Computed values

HfZrAu2 [P4mm], neutral Au vacancy, site 1a at 0 0 0.53, Au-rich; DFT-r2SCAN; ΔEf without atomic relaxation 2.04 eV; change in total magnetization 0.0 Bohr magnetons
GaAlSb2 [I-42d], neutral Al vacancy, Al-rich; r²SCAN+rVV10; ΔEf without atomic relaxation 3.20 eV
marcasite-type RuAs2 [Pnnm], neutral Ru vacancy, Ru-rich; DFT-r2SCAN; ΔEf without atomic relaxation 3.69 eV; change in total magnetization 0.0 Bohr magnetons
EuPdP [P63/mmc], neutral P vacancy, P-rich; DFT-r2SCAN; ΔEf without atomic relaxation 3.19 eV; change in total magnetization 0.7 Bohr magnetons
AlVO4 [P-1], neutral V vacancy, site 2i at 0.0 0.5 0.76, V-rich; DFT-r2SCAN; ΔEf without atomic relaxation 16.75 eV; change in total magnetization 1 Bohr magnetons
orthorhombic Fe3B [Pnma], neutral B vacancy, B-rich; DFT-r2SCAN; ΔEf without atomic relaxation 1.98 eV; change in total magnetization 0.8 Bohr magnetons
Sr4Ru3O10 [Cmce], neutral Ru vacancy, site 8d at 0.14 0 0, Ru-rich; DFT-r2SCAN; ΔEf without atomic relaxation 4.64 eV; change in total magnetization 2 Bohr magnetons
Cu2CdO4 [I4_1/a], neutral Cu vacancy, Cu-rich; DFT-r2SCAN; ΔEf without atomic relaxation 5.84 eV; change in total magnetization 1 Bohr magnetons
Y3CuSnS7 [P6_3], neutral Cu vacancy, Cu-rich; DFT-r2SCAN; ΔEf without atomic relaxation 1.65 eV
Gd7RuI12 [R-3], neutral I vacancy, 18f (0.05, 0.19, 0.84), under iodine-rich growth conditions; r²SCAN+rVV10; ΔEf without atomic relaxation 3.44 eV; change in total magnetization 1 Bohr magnetons
MgInAlSe4 [I-4], neutral Se vacancy, Se-rich; r²SCAN+rVV10; ΔEf without atomic relaxation 3.83 eV; change in total magnetization 0.0 Bohr magnetons
LaNi5Sn [P6_3/mmc], neutral La vacancy, lattice site 2a (0 0 0), μ_La at the La-rich limit; DFT-r2SCAN; ΔEf without atomic relaxation 4.28 eV